Q: What does PET-OMat-S (machine-learned potential) give for potassium yttrium selenide (KYSe2) (space group C2/m)?
A: The cell volume is 239.8 Å³, the number of formula units Z is 2 and the volume per atom is 29.97 Å³.

Q: What does r2SCAN give for platinum lead phosphide (Pt6Pb2P) (space group I4/mmm)?
A: The cell volume (18 atoms) is 324.7 Å³.

Task: estimate the PBEsol result for C1 Ge2 Si4 Sn1 (space group Cm).
Answer: cell volume (16 atoms) 303.7 Å³

Task: estimate the r²SCAN+rVV10 result for intermetallic Ba8Rh3Au (space group R-3m).
Answer: cell volume (hexagonal axes, 36 atoms) 1524 Å³ and volume per atom 42.34 Å³

Task: estimate the LDA result for cesium rubidium telluride (Cs3RbTe2) (space group P-4m2).
Answer: cell volume 313.3 Å³ and number of formula units Z 1

Task: estimate the PBE result for zirconium niobium nitride (Zr5NbN6) (space group P-3m1).
Answer: cell volume (Z = 1) 142.7 Å³

Q: What does r²SCAN+rVV10 give for zinc tin sulfide (ZnSnS) (space group I41md)?
A: The cell volume (12 atoms) is 301.8 Å³.

Task: estimate the r²SCAN+rVV10 result for B2 Cl8 Na1 Rb1 (space group R-3m).
Answer: cell volume (hexagonal axes) 849.2 Å³ and number of formula units Z 3

Task: estimate the r²SCAN+rVV10 result for Si1 Te1 (space group R3m).
Answer: cell volume (hexagonal axes, Z = 3) 148.4 Å³

Q: What does PET-MAD-S 1.6 (machine-learned potential) give for NaCl-type LaP?
A: The cell volume (8 atoms) is 218.8 Å³ and the volume per atom is 27.35 Å³.

Q: What does r²SCAN+rVV10 give for Au1 N1 Ni1 O5 (space group P-1)?
A: The cell volume (Z = 4) is 425.6 Å³.

Q: What does PET-OMAD-S (machine-learned potential) give for Ge1 O2 (space group I-4m2)?
A: The cell volume is 413.4 Å³, the number of formula units Z is 8 and the volume per atom is 17.23 Å³.

Q: What does r2SCAN give for francium fluoride (FrF2) (space group I4/mmm)?
A: The cell volume (Z = 2) is 147.8 Å³ and the volume per atom is 24.64 Å³.

Q: What does PET-OMat-S (machine-learned potential) give for C1 N1 Ti2 (space group Pmm2)?
A: The cell volume (4 atoms) is 41.11 Å³.

Q: What does EAM (force field) give for intermetallic Ta3W2Mo (space group Cmmm)?
A: The cell volume (Z = 4) is 402.1 Å³ and the volume per atom is 16.75 Å³.

Task: estimate the BLYP result for hercynite (FeAl2O4).
Answer: cell volume 566.2 Å³, number of formula units Z 8 and volume per atom 10.11 Å³

Q: What does r²SCAN+rVV10 give for intermetallic Sr2Bi (space group I4/mmm)?
A: The cell volume (Z = 4) is 464.8 Å³.

Task: estimate the r²SCAN+rVV10 result for cobalt palladium telluride (CoPd2Te2) (space group Ibam).
Answer: cell volume 360.6 Å³, number of atoms in the cell 20 and volume per atom 18.03 Å³

Q: What does PBE give for intermetallic AgCuSn (space group R3m)?
A: The cell volume (hexagonal axes) is 170.6 Å³, the number of formula units Z is 3 and the volume per atom is 18.96 Å³.

Q: What does HSE03 give for As4 Nb1 S4 Ta3 (space group Pm)?
A: The cell volume is 212.6 Å³, the number of atoms in the cell is 12 and the volume per atom is 17.71 Å³.

Task: estimate the PET-MAD-S 1.6 (machine-learned potential) result for yttrium rhodium silicide (YRh2Si2) (space group I4/mmm).
Answer: cell volume 162.5 Å³ and number of atoms in the cell 10

Task: estimate the r²SCAN+rVV10 result for B2 C2 Ce1 (space group P4/mbm).
Answer: cell volume (Z = 2) 109.0 Å³ and volume per atom 10.90 Å³

Q: What does r2SCAN give for potassium calcium zinc fluoride (K4CaZn3F12) (space group Im-3m)?
A: The cell volume (Z = 2) is 566.4 Å³ and the volume per atom is 14.16 Å³.

Q: What does r2SCAN give for Cs2Pt3CdTl4 (space group P63/mmc)?
A: The cell volume (Z = 2) is 607.0 Å³.